Y2MnC4 in P-1, #2; r²SCAN; shear modulus G: 62.4 GPa; E-modulus: 161 GPa; Poisson's ratio ν: 0.29; crystal density: 5.01 g cm⁻³; bulk modulus: 125 GPa; elastic anisotropy index Aᵁ: 0.66
La2Fe2Si2C in C2/m, #12; r²SCAN; Drude plasma energy ħΩ_p: 0.95 eV; rms Fermi velocity ⟨v_F²⟩^(1/2): 1.89 ×10⁵ m/s; bulk resistivity × electron mean free path: 116 ×10⁻¹⁶ Ω m²; minimum unscreened plasma frequency: 0.82 eV; max. plasma freq.: 1.04 eV; product of resistivity and electron mean free path along the most favourable axis: 99.0 ×10⁻¹⁶ Ω m²
MnP-type palladium monosilicide; linear response in r2SCAN; r2SCAN electron-phonon coupling strength: 0.36
Nd5Zr3Ni16As12 in P-62m, #189; r²SCAN; shortest Ni–As bond length: 2.30 Å; shortest Zr–As bond length: 2.65 Å; shortest Nd–As bond length: 3.00 Å